DFT results

r2SCAN predicts that Fe6Ge2B (space group P-62m) has a volume of the unit cell of 102.4 Å³, a number of atoms in the cell of 9 and a volume per atom of 11.38 Å³.
PBE predicts that Co2ZrSi6 (space group P-3m1) has a volume of the unit cell of 132.6 Å³ and a number of atoms in the cell of 9.
PBEsol predicts that CeRh3 (space group Pm-3m) has a volume of the unit cell of 63.92 Å³ and a number of atoms in the cell of 4.
r²SCAN+rVV10 predicts that Hg2BOF3 (space group Cm) has a volume of the unit cell (14 atoms) of 232.1 Å³.
PBEsol predicts that iridium monosilicide (IrSi) (space group P213) has a volume of the unit cell (8 atoms) of 105.8 Å³.
SevenNet-l3i5 (machine-learned potential) predicts that Au3Ag4Cu2In3 (space group P3m1) has a volume of the unit cell (Z = 1) of 222.5 Å³ and a volume per atom of 18.54 Å³.
PBEsol predicts that Cs2SrSnGeSe4 (space group Cm) has a volume of the unit cell (Z = 2) of 584.2 Å³.
HSE06 gives K2U3Te4O18 (space group P-1) a volume of the unit cell of 442.8 Å³, a number of formula units Z of 1 and a volume per atom of 16.40 Å³.
r²SCAN+rVV10 gives H2O (space group I41/amd) a volume of the unit cell (24 atoms) of 146.2 Å³.
PET-MAD-S 1.6 (machine-learned potential) gives TiNbRu2 (space group Fm-3m) a volume of the unit cell of 245.7 Å³ and a number of atoms in the cell of 16.
r²SCAN+D3(BJ) gives bcc argon (remark: doubtful: two programs disagree under rVV10) a volume of the unit cell (2 atoms) of 76.15 Å³.
r²SCAN+D4 predicts that bismuth antimonide (BiSb) (space group R3m) has a volume of the unit cell (hexagonal axes) of 200.6 Å³ and a number of formula units Z of 3.